Calculated properties

Within DFT (r2SCAN), orthorhombic Fe1 Sb1 Ti1 (Pnma, #62) is found to have a main component V_zz of the EFG tensor at Ti of -1.01 ×10²¹ V/m², a (V_xx − V_yy)/V_zz at the Ti site of 0.62, an unsigned quadrupole coupling constant (QCC) of Ti of 6.02 MHz, a frequency of the uppermost Ti NQR line of 1.24 MHz, a main component V_zz of the EFG tensor at Fe of 1.33 ×10²¹ V/m² and a (V_xx − V_yy)/V_zz at the Fe site of 0.11.
Within DFT (r2SCAN), BaSn(SO4)2 (P-3) is found to have a main component V_zz of the EFG tensor at S of -0.48 ×10²¹ V/m², a (V_xx − V_yy)/V_zz at the S site of 0.00, an unsigned quadrupole coupling constant (QCC) of S of 0.803 MHz and a frequency of the uppermost S NQR line of 0.402 MHz.
Within DFT (r2SCAN), monoclinic Gd1 O4 Ru1 (C2/c, #15) is found to have a main component V_zz of the EFG tensor at Gd of -18.5 ×10²¹ V/m², a (V_xx − V_yy)/V_zz at the Gd site of 0.07, an unsigned quadrupole coupling constant (QCC) of Gd of 570 MHz, a frequency of the uppermost Gd NQR line of 285 MHz, a main component V_zz of the EFG tensor at Ru of 3.84 ×10²¹ V/m² and a (V_xx − V_yy)/V_zz at the Ru site of 0.71.
Within DFT (r2SCAN), Ti2Ir2GaAl (P-6m2) is found to have a main component V_zz of the EFG tensor at Ti of -0.65 ×10²¹ V/m², a (V_xx − V_yy)/V_zz at the Ti site of 0.01, an unsigned quadrupole coupling constant (QCC) of Ti of 3.87 MHz, a frequency of the uppermost Ti NQR line of 0.829 MHz, a main component V_zz of the EFG tensor at Ga of 6.57 ×10²¹ V/m² and a (V_xx − V_yy)/V_zz at the Ga site of 0.00.
Within DFT (r2SCAN), tetragonal Ga2 O1 Sc2 Y2 (I4/mmm, #139) is found to have a main component V_zz of the EFG tensor at Ga of -0.83 ×10²¹ V/m², a (V_xx − V_yy)/V_zz at the Ga site of 0.00, an unsigned quadrupole coupling constant (QCC) of Ga of 3.42 MHz, a frequency of the uppermost Ga NQR line of 1.71 MHz, a main component V_zz of the EFG tensor at O of 2.51 ×10²¹ V/m² and a (V_xx − V_yy)/V_zz at the O site of 0.00.
Within DFT (r2SCAN), tetragonal Bi1 Ce1 O2 Pu1 (I4mm, #107) is found to have a main component V_zz of the EFG tensor at Bi of -48.8 ×10²¹ V/m², a (V_xx − V_yy)/V_zz at the Bi site of 0.05, an unsigned quadrupole coupling constant (QCC) of Bi of 498 MHz, a frequency of the uppermost Bi NQR line of 83.0 MHz, a main component V_zz of the EFG tensor at O of -0.50 ×10²¹ V/m² and a (V_xx − V_yy)/V_zz at the O site of 0.06.
Within r²SCAN+rVV10, trigonal Br6 Cs1 Th1 Tl1 (P-31c, #163) is found to have a main component V_zz of the EFG tensor at Cs of 3.50 ×10²¹ V/m², a (V_xx − V_yy)/V_zz at the Cs site of 0.00, an unsigned quadrupole coupling constant (QCC) of Cs of 0.290 MHz, a frequency of the uppermost Cs NQR line of 0.062 MHz, a main component V_zz of the EFG tensor at Tl of 8.66 ×10²¹ V/m² and a (V_xx − V_yy)/V_zz at the Tl site of 0.00.
Within DFT (r2SCAN), orthorhombic Ga1 Mg1 Zn14 (Amm2, #38) is found to have a main component V_zz of the EFG tensor at Mg of 1.86 ×10²¹ V/m², a (V_xx − V_yy)/V_zz at the Mg site of 0.00, an unsigned quadrupole coupling constant (QCC) of Mg of 8.94 MHz, a frequency of the uppermost Mg NQR line of 2.68 MHz, a main component V_zz of the EFG tensor at Ga of 8.19 ×10²¹ V/m² and a (V_xx − V_yy)/V_zz at the Ga site of 0.73.
Within r²SCAN+rVV10, tetragonal Cl1 F4 N1 O1 (I4cm, #108) is found to have a main component V_zz of the EFG tensor at N of -13.4 ×10²¹ V/m², a (V_xx − V_yy)/V_zz at the N site of 0.00, an unsigned quadrupole coupling constant (QCC) of N of 6.62 MHz, a frequency of the uppermost N NQR line of 4.96 MHz, a main component V_zz of the EFG tensor at Cl of -75.8 ×10²¹ V/m² and a (V_xx − V_yy)/V_zz at the Cl site of 0.02.
Within DFT (r2SCAN), hexagonal Pr1 Sn1 Zn1 (P6₃/mmc, #194) is found to have a main component V_zz of the EFG tensor at Zn of 2.21 ×10²¹ V/m², a (V_xx − V_yy)/V_zz at the Zn site of 0.00, an unsigned quadrupole coupling constant (QCC) of Zn of 6.51 MHz, a frequency of the uppermost Zn NQR line of 1.95 MHz, a main component V_zz of the EFG tensor at Sn of -5.29 ×10²¹ V/m² and a (V_xx − V_yy)/V_zz at the Sn site of 0.00.
Within r²SCAN+rVV10, monoclinic Ga1 H8 Li1 N4 (P2₁/c, #14) is found to have a main component V_zz of the EFG tensor at Li of -0.041 ×10²¹ V/m², a (V_xx − V_yy)/V_zz at the Li site of 0.68, an unsigned quadrupole coupling constant (QCC) of Li of 0.039 MHz, a frequency of the uppermost Li NQR line of 0.021 MHz, a main component V_zz of the EFG tensor at Ga of 1.30 ×10²¹ V/m² and a (V_xx − V_yy)/V_zz at the Ga site of 0.49.
hexagonal Al1 Au1 Pd1 Zr1 (P6₃mc, #186) was studied in DFT (r2SCAN), where its main component V_zz of the EFG tensor at Zr equals -7.33 ×10²¹ V/m², its (V_xx − V_yy)/V_zz at the Zr site equals 0.00, its unsigned quadrupole coupling constant (QCC) of Zr equals 31.2 MHz, its frequency of the uppermost Zr NQR line equals 9.36 MHz, its main component V_zz of the EFG tensor at Pd equals 0.54 ×10²¹ V/m² and its (V_xx − V_yy)/V_zz at the Pd site equals 0.00.
Within r²SCAN+U, CaFeGaO4 (Cmcm) is found to have a main component V_zz of the EFG tensor at Ga of 5.78 ×10²¹ V/m², a (V_xx − V_yy)/V_zz at the Ga site of 0.71, an unsigned quadrupole coupling constant (QCC) of Ga of 23.9 MHz and a frequency of the uppermost Ga NQR line of 12.9 MHz.
Within r²SCAN+rVV10, orthorhombic Ba1 Sr1 Zn3 (Cmcm, #63) is found to have a main component V_zz of the EFG tensor at Ba of 0.27 ×10²¹ V/m², a (V_xx − V_yy)/V_zz at the Ba site of 0.19, an unsigned quadrupole coupling constant (QCC) of Ba of 1.54 MHz, a frequency of the uppermost Ba NQR line of 0.775 MHz, a main component V_zz of the EFG tensor at Sr of -2.05 ×10²¹ V/m² and a (V_xx − V_yy)/V_zz at the Sr site of 0.02.
Within r²SCAN+rVV10, orthorhombic Cd1 Cl5 K2 Rb1 (Immm, #71) is found to have a main component V_zz of the EFG tensor at Rb of 2.08 ×10²¹ V/m², a (V_xx − V_yy)/V_zz at the Rb site of 0.76, an unsigned quadrupole coupling constant (QCC) of Rb of 6.73 MHz, a frequency of the uppermost Rb NQR line of 3.67 MHz, a main component V_zz of the EFG tensor at K of -1.38 ×10²¹ V/m² and a (V_xx − V_yy)/V_zz at the K site of 0.24.
orthorhombic Au1 Th1 (Cmcm, #63) was studied in DFT (r2SCAN), where its main component V_zz of the EFG tensor at Th equals 10.5 ×10²¹ V/m², its unsigned quadrupole coupling constant (QCC) of Th equals 793 MHz and its frequency of the uppermost Th NQR line equals 236 MHz.